Simulation summary

According to r²SCAN, BaAg2Ta2O7 (I4/mmm) has an E_form of -2.43 eV/atom.